According to DFT (r2SCAN), LaY2NC2 (P-3m1) has a conventional cell volume of 102.7 Å³ and a number of formula units Z of 1.

At the LC-ωPBE+SOC level, InAlAsSb (P2221) shows a unit cell volume of 218.1 Å³ and a number of formula units Z of 2.